{"formula": "ZrCuIn₂", "sg": "#123", "xc": "r²SCAN", "second-order elastic constant C11 [GPa]": 161, "second-order elastic constant C12 [GPa]": 70.2, "second-order elastic constant C13 [GPa]": 70.6, "second-order elastic constant C33 [GPa]": 170, "second-order elastic constant C44 [GPa]": 68.0, "second-order elastic constant C66 [GPa]": 62.0}
{"formula": "Mg₅Cu₄Ag", "sg": "#123", "xc": "r²SCAN", "hyperbolic spectral bandwidth Δ(ħω) [eV]": 0.00, "mean ε2 over 800–2500 nm (interband only, no Drude term)": 17}
{"formula": "hcp Os", "xc": "LAK", "lattice parameter a [Å]": 2.757, "lattice parameter c [Å]": 4.337, "measured": "a = 2.734, c = 4.32 Å (hcp)"}
{"formula": "Lu₂Mo₂C₃", "sg": "#12", "xc": "r²SCAN", "ρλ along the worst axis [×10⁻¹⁶ Ω m²]": 48.7}